Calculated properties

We ran r2SCAN+rVV10 on the (110) surface plane of AsCd₂ClSb₂ in C2/c and found that its surface ionization energy is 4.94 eV.